Compound, Space group, Case, Theory, E_vac − E_CBM [eV]
BaHgAsF, P4/nmm, "(100) surface, 6.7 Å film", PBEsol+D3(BJ), 2.6
LiNbO3-type zinc metagermanate, "R3c, #161", "(11-20)-oriented surface, top layer O, then O and O, from the bulk band edges", r2SCAN, 5.8